Task: estimate the r2SCAN result for EuAl2 (space group Fd-3m).
Answer: largest sphere-integrated spin magnetic moment 6.86 Bohr magnetons

Q: What does r2SCAN+rVV10 give for Ca2(O2)Br3 (space group C2/m)?
A: The largest sphere-integrated spin magnetic moment is 0.32 Bohr magnetons.